Crystal  Method  Interfacial energy γ [J m-2]
NbPd3 on Ge(110)  r²SCAN  0.30
TaSi$_{2}$/Si(111) Schottky contact  r²SCAN  1.82
TiOs/AlGaN$_{2}$(0001) Schottky contact  r²SCAN  1.77
Al/BAs(110) Schottky contact  r²SCAN  0.95